DFT results

When MgCuIn (space group Pnma) is calculated with r2SCAN meta-GGA, the energy above hull is 24 meV/atom, the cohesive energy is 2.77 eV/atom, the states at Fermi level is 0.31 per eV per atom, the unenhanced Sommerfeld coefficient is 2.19 mJ/(mol K²) and the density is 5.72 g/cm³.
When BaYPd8B2 (space group P6/mmm) is calculated with r2SCAN meta-GGA, the energy above hull is 29 meV/atom, the cohesive energy is 4.86 eV/atom, the states at Fermi level is 0.25 per eV per atom, the unenhanced Sommerfeld coefficient is 7.1 mJ/(mol K²) and the density is 9.17 g/cm³.
We ran r2SCAN meta-GGA on tetragonal Rb2Cu2TiS4 (space group P4_2/mcm, no. 132) and found that its vibrational entropy (50 K) is 43.2 J/(mol K), its vibrational entropy (100 K) is 117.0 J/(mol K), its vibrational entropy (200 K) is 231.3 J/(mol K), its vibrational entropy (298 K) is 310.5 J/(mol K), its vibrational entropy (600 K) is 459.9 J/(mol K) and its vibrational entropy (1000 K) is 573.3 J/(mol K).
When Hf3CSe3 (space group P21/m) is calculated with r2SCAN meta-GGA, the energy above hull is 29 meV/atom, the cohesive energy is 6.28 eV/atom, the states at Fermi level is 0.20 per eV per atom, the unenhanced Sommerfeld coefficient is 3.36 mJ/(mol K²), the density is 9.58 g/cm³ and the formation energy with spin-orbit coupling is -1.381 eV/atom.
When orthorhombic Sc3RuIr2Ge3 (space group Amm2, no. 38) is calculated with r2SCAN meta-GGA, the energy above hull is 6 meV/atom, the cohesive energy is 5.89 eV/atom, the states at Fermi level is 0.34 per eV per atom, the unenhanced Sommerfeld coefficient is 7.20 mJ/(mol K²), the density is 9.47 g/cm³ and the formation energy with spin-orbit coupling is -0.960 eV/atom.
We ran r2SCAN, quasi-harmonic to first order, at constant pressure, with the electrons' part, if any on cubic La6Mg23Si (space group Fm-3m, no. 225) and found that its heat capacity at constant pressure at 300 K by r2SCAN is 732 J/(mol K).
We ran r2SCAN meta-GGA on orthorhombic RuN2 (space group Pnnm, no. 58) and found that its vibrational entropy (50 K) is 1.5 J/(mol K), its vibrational entropy (100 K) is 8.1 J/(mol K), its vibrational entropy (200 K) is 25.8 J/(mol K), its vibrational entropy (298 K) is 42.9 J/(mol K), its vibrational entropy (600 K) is 84.0 J/(mol K) and its vibrational entropy (1000 K) is 119.4 J/(mol K).
We ran PBEsol+DMFT on orthorhombic SrTaNiAs2 (space group F222, no. 22) and found that its electronic heat capacity coefficient γ is 10.745 mJ/(mol K²).